First-principles data

Q: What does HSE06+SOC give for BiAlCdTe in R3m?
A: The hole mass in the heaviest direction is 0.75 m_e, the hole density of states mass is 0.13 m_e and the effective density of valence states at 300 K is 1.2e+18 per cm³.